r²SCAN+rVV10 gives magnesium manganese telluride (MgMn2Te4) [Fd-3m, No. 227] a root-mean-square displacement of Mg along one axis at 0 K of 0.062 Å, a root-mean-square displacement of Mn along one axis at 0 K of 0.050 Å and a root-mean-square displacement of Te along one axis at 0 K of 0.043 Å.

r2SCAN predicts that rock-salt BaO has a root-mean-square displacement of Ba along one axis at 0 K of 0.039 Å and a root-mean-square displacement of O along one axis at 0 K of 0.073 Å.

r2SCAN predicts that platinum indium silicide (Pt5InSi) [P4/mmm, No. 123] has a root-mean-square displacement of Pt along one axis at 0 K of 0.030 Å, a root-mean-square displacement of In along one axis at 0 K of 0.036 Å and a root-mean-square displacement of Si along one axis at 0 K of 0.045 Å.

r2SCAN predicts that yttrium magnesium zirconium oxide (Y2MgZrO6) [P21/c, No. 14] has a root-mean-square displacement of Y along one axis at 0 K of 0.037 Å, a root-mean-square displacement of Mg along one axis at 0 K of 0.049 Å, a root-mean-square displacement of Zr along one axis at 0 K of 0.033 Å and a root-mean-square displacement of O along one axis at 0 K of 0.056 Å.